First-principles data

1. ordered Sn0.25Ge0.5Si0.25 in I-42d, No. 122: HSE06+SOC S (undoped, τ ∝ 1/DOS, 600 K) 161 uV/K, S (undoped, τ ∝ 1/DOS, 900 K) 115 uV/K